r2SCAN gives the scheelite-type SrZnF$_{4}$ (001) surface (top layer 2 F, then SrZn, from the bulk band edges) a surface electron affinity of 2.74 eV.

HSE06 predicts that the RuP$_{2}$O$_{7}$ (010) surface in P$\bar{1}$ (top layer PO, then O and O, from the bulk band edges) has a surface electron affinity of 6.30 eV.

LDA predicts that the Rb$_{2}$TiCl$_{4}$Br$_{2}$ (100) surface in I4/mmm (3.6-Å-thick slab) has a surface electron affinity of 4.65 eV.

r2SCAN gives the LaMnSbO (110) surface in P4/nmm (top layer half a plane of MnO, then LaSb, from the bulk band edges) a surface electron affinity of 3.13 eV.

r2SCAN gives the Na$_{2}$Zn(OH)$_{4}$ (010) surface in P2$_{1}$/c (top layer H, then Na, H (out of OH$_{2}$), O, OH (out of OH$_{2}$) and OH, from the bulk band edges) a surface electron affinity of 0.87 eV.

HSE06 gives the (0001) surface of PdZrF6 in R-3 (ending in half a plane of Pd over 3 F, from the bulk band edges) a surface electron affinity of 5.01 eV.

v2-sregTM gives the SrS$_{3}$ (010) surface in Aea2 (8.1-Å-thick slab) a surface electron affinity of 3.46 eV.

PBEsol predicts that the Ga$_{3}$AlBAs$_{5}$ (100) surface in Imm2 (3.8-Å-thick slab) has a surface electron affinity of 3.90 eV.

HSE06 predicts that the ZrMoO$_{4}$ (100) surface in Cmmm (13.4-Å-thick slab) (remark: doubtful) has a surface electron affinity of 4.86 eV.

r2SCAN gives the (100) surface of GdVO4 in I41/amd (ending in O over GdVO2, from the bulk band edges) a surface electron affinity of 4.54 eV.

HSE06 predicts that the Sr$_{2}$Ga$_{2}$O$_{5}$ (100) surface in Pbca (top layer half a plane of Sr$_{2}$O$_{2}$, then Ga, O, O, O, Ga, SrO, SrO, Ga, O, O, O, Ga, Sr$_{2}$O$_{2}$ and Ga, from the bulk band edges) has a surface electron affinity of 1.14 eV.

r²SCAN+rVV10 gives the (110) surface of MgHg2Te3 in Cmc21 (ending in MgHgTe2 over Hg2Te2, from the bulk band edges) a surface electron affinity of 4.54 eV.